Computed values

When delafossite ScCuO2 (space group R-3m) (+3% equibiaxial strain in (10-10)) is calculated with GGA-PBEsol, the lowest ω_opt(Γ) (< 0 if imaginary) is 134.4 1/cm and the lattice thermal conductivity perpendicular to the c axis at 300 K is 13.89 W m⁻¹ K⁻¹.
When NbTaW2 (space group Cmm2) is calculated with GGA-PBEsol, the lowest ω_opt(Γ) (< 0 if imaginary) is 89.66 1/cm, the electron-phonon coupling strength λ is 0.353 and the conduction-electron mean free path at 300 K is 11.08 nm.
When GeO (germanium monoxide) (space group P4/nmm) (pressurized to 1.5 GPa) is calculated with LDA, the lowest ω_opt(Γ) (< 0 if imaginary) is 134.6 1/cm.
We ran LDA on Ge2InGaTe5 (space group R3m) and found that its lowest ω_opt(Γ) (< 0 if imaginary) is 27.53 1/cm.
We ran PET-MAD-S 1.6+D3(BJ) (machine-learned potential) on GePbC2 (space group P-4m2) and found that its lowest ω_opt(Γ) (< 0 if imaginary) is 137.2 1/cm, its orientation-averaged phonon thermal conductivity at 300 K is 78.56 W m⁻¹ K⁻¹, its lattice thermal conductivity perpendicular to the c axis at 300 K is 89.99 W m⁻¹ K⁻¹, its c-axis component of the lattice thermal conductivity tensor at 300 K is 55.71 W m⁻¹ K⁻¹ and its mean phonon thermal conductivity κph at 300 K, excluding phonon-isotope scattering is 99.30 W m⁻¹ K⁻¹.
When W4Ti (space group R-3m) is calculated with PET-OMAD-S (machine-learned potential), the lowest ω_opt(Γ) (< 0 if imaginary) is 151.2 1/cm.
We ran GGA-PBEsol on marcasite-type OsP2 (space group Pnnm) and found that its lowest ω_opt(Γ) (< 0 if imaginary) is 155.5 1/cm, its orientation-averaged phonon thermal conductivity at 300 K is 43.99 W m⁻¹ K⁻¹ and its mean phonon thermal conductivity κph at 300 K, excluding phonon-isotope scattering is 44.95 W m⁻¹ K⁻¹.
We ran MACE-MPA-0 (machine-learned potential) on HfTiNbN3 (space group I4mm) and found that its lowest ω_opt(Γ) (< 0 if imaginary) is 92.50 1/cm.
When InAlAsBi (space group Pmm2) is calculated with PET-MAD-S 1.6 (machine-learned potential), the lowest ω_opt(Γ) (< 0 if imaginary) is 51.93 1/cm.
When RuCu2Al (space group Fm-3m) is calculated with GGA-PBEsol, the lowest ω_opt(Γ) (< 0 if imaginary) is 185.3 1/cm.
When HfZr2TiN4 (space group P4/mmm) is calculated with r²SCAN, the lowest ω_opt(Γ) (< 0 if imaginary) is 166.9 1/cm.
When PtS2 (space group P-3m1) is calculated with vdW-DF-cx, the lowest ω_opt(Γ) (< 0 if imaginary) is 290.3 1/cm.
When rock-salt zirconium nitride (-2% equibiaxial strain in (001)) is calculated with r²SCAN, the lowest ω_opt(Γ) (< 0 if imaginary) is 466.6 1/cm, the phonon-limited in-plane resistivity ρab at 300 K is 11.76 μΩ cm, the e-ph resistivity at 300 K (I ∥ c) is 16.38 μΩ cm, the electron-phonon coupling strength λ is 0.822 and the conduction-electron mean free path at 300 K is 5.259 nm. In the lab, unstrained ZrN (Fm-3m) shows an electron–phonon coupling constant of 0.67. In the lab, unstrained ZrN (NaCl type, Fm-3m) shows a resistivity of 13.6 μΩ cm (298 K). In the lab, unstrained ZrN (fcc, Fm-3m) shows a resistivity of 21 μΩ cm.
We ran GGA-PBEsol on HfTi2GeO8 (space group Pmm2) and found that its lowest ω_opt(Γ) (< 0 if imaginary) is 38.05 1/cm, its relative permittivity εr (electronic contribution, averaged over directions) is 5.370 and its polarization-averaged long-wavelength refractive index is 2.317.
When AlB2-type yttrium diboride (+1.5% equibiaxial strain in (10-10)) is calculated with GGA-PBEsol, the lowest ω_opt(Γ) (< 0 if imaginary) is 339.6 1/cm, the electron-phonon coupling strength λ is 0.396 and the conduction-electron mean free path at 300 K is 9.304 nm.
When InAuPtSn (space group P3m1) is calculated with PET-MAD-S 1.6 (machine-learned potential), the lowest ω_opt(Γ) (< 0 if imaginary) is 68.11 1/cm.